h-zirconium ruthenium phosphide (P-62m, hexagonal), (10-10) face, 22.2-Å-thick slab by GGA-PBEsol => mean distance to the nearest neighbour 2.514 Å, distance between the film's outermost nuclei 20.95 Å, shortest distance between two atoms 2.413 Å
B1 zirconium carbide, +3% biaxial strain parallel to (001), zero out-of-plane strain by GGA-PBEsol => mean distance to the nearest neighbour 2.334 Å, shortest distance from C to its first shell of neighbours 2.334 Å, longest distance from C to its first shell of neighbours 2.405 Å